Computed values

| formula | symmetry | theory | remark | result |
|---|---|---|---|---|
| calcium nickel nitride | P-6m2, hexagonal | r2SCAN | - | unit cell volume (3 atoms) 53.25 Å³; volume per atom 17.75 Å³ |
| NaLaAsI | P4/mmm | r2SCAN | - | unit cell volume (Z = 1) 125.7 Å³ |
| strontium magnesium tungstate | Fm-3m, cubic | SevenNet-l3i5 (machine-learned potential) | - | unit cell volume (Z = 4) 517.2 Å³ |
| CsPdP2O7 | C2 | r2SCAN | - | unit cell volume 393.4 Å³; number of formula units Z 2; volume per atom 17.88 Å³ |
| hafnium palladium nickel phosphide (Hf3Pd2Ni2P4) | Pm, monoclinic | PBEsol | - | unit cell volume 166.8 Å³; number of atoms in the cell 11 |
| Sn3Ge8Si | P3m1, trigonal | PET-MAD-S 1.6 (machine-learned potential) | - | unit cell volume (12 atoms) 308.9 Å³ |
| intermetallic VCuAu | Ama2, orthorhombic | PET-OMat-S (machine-learned potential) | - | unit cell volume 174.1 Å³; number of atoms in the cell 12 |
| tin lead sulfide (Sn3PbS8) | P422, tetragonal | r2SCAN | - | unit cell volume (12 atoms) 275.1 Å³ |
| Hf3SSe5 | Cm, monoclinic | r2SCAN+D3(BJ) | - | unit cell volume (18 atoms) 443.9 Å³; volume per atom 24.66 Å³ |
| Mg3SeS2 | P-3m1, trigonal | r2SCAN+rVV10 | - | unit cell volume 109.9 Å³; number of atoms in the cell 6; volume per atom 18.32 Å³ |
| B2 MgAg | - | PBE+D4 | - | unit cell volume 35.81 Å³; number of atoms in the cell 2 |
| Be2Si2NAs3 | C2, monoclinic | SevenNet-l3i5 (machine-learned potential) | - | unit cell volume (16 atoms) 253.9 Å³; volume per atom 15.87 Å³ |
| InO | I4/mmm | r2SCAN+U | - | unit cell volume (8 atoms) 145.7 Å³ |
| hexagonal zirconium monoxide | - | PET-MAD-S 1.6 (machine-learned potential) | - | unit cell volume 77.85 Å³; number of atoms in the cell 6 |
| V3Mo3Al2C4 | P-3m1 | PBEsol | - | unit cell volume 137.8 Å³; number of formula units Z 1 |
| SrZrB4C4 | P4/m, tetragonal | PBEsol | - | unit cell volume (Z = 1) 99.89 Å³; volume per atom 9.989 Å³ |
| indium aluminum phosphide (InAl2P3) | I-4m2, tetragonal | GFN1-xTB (tight binding) | - | unit cell volume (12 atoms) 277.0 Å³ |
| Cd2AlPO2 | Cmc2_1, orthorhombic | MACE-MPA-0 (machine-learned potential) | - | unit cell volume (Z = 4) 416.1 Å³; volume per atom 17.34 Å³ |
| AgGaO(SO4) | C2/c, monoclinic | r2SCAN | - | unit cell volume (Z = 4) 373.1 Å³ |
| Pb4SnS3Se2 | I4/mmm | r2SCAN | - | unit cell volume (Z = 2) 549.1 Å³ |
| MnTe4 | P4/mcc | r2SCAN | not the ground state; doubtful: it relaxed to a cell whose proportions differ from the given one's by over 8% | unit cell volume 308.3 Å³; number of formula units Z 2 |
| intermetallic Na6CdSn2 | C2/m, monoclinic | revTPSS | - | unit cell volume 525.4 Å³; number of formula units Z 2; volume per atom 29.19 Å³ |
| Sc2Au6In | C2/m | r2SCAN | - | unit cell volume (Z = 2) 335.6 Å³ |
| intermetallic RhZr | Pm-3m, cubic | MACE-MPA-0 (machine-learned potential) | - | unit cell volume (2 atoms) 36.06 Å³ |